Simulation summary

Formula & Space group & Method & States at the Fermi level [per eV per atom] \\
\hline
Bi$_2$InMg$_2$ & P2$_1$/m & r2SCAN+rVV10 & 0.27 \\
V2RhIr & Cmmm & r²SCAN & 0.86 \\
SnIn$_2$Mg & P4mm & r²SCAN & 0.42 \\
Ni$_2$LaBaAs$_2$ & P$\bar{3}$m1 & r²SCAN & 0.33 \\